Task: estimate the r2SCAN meta-GGA result for Ir2 Y1 Zn1 (R3m).
Answer: unit cell volume (hexagonal axes) 228.7 Å³ and number of formula units Z 3

Q: What does r2SCAN+rVV10 give for Be2 Se3 Zn1 (P6_1)?
A: The volume of the conventional unit cell (36 atoms) is 673.9 Å³.